Computed values

EuCo4P3 (europium cobalt phosphide) (P4/mmm), lattice fixed to that of EuCu4P3 by DFT-r2SCAN => density of states within about 0.2 eV of the Fermi energy 0.926 states/eV per atom, spin polarisation in the vicinity of the Fermi level 31.26 %, G_VRH 53.52 GPa, Young's modulus (Voigt–Reuss–Hill average) 113.5 GPa, elastic stiffness constant C11 148.4 GPa, elastic stiffness constant C12 -20.54 GPa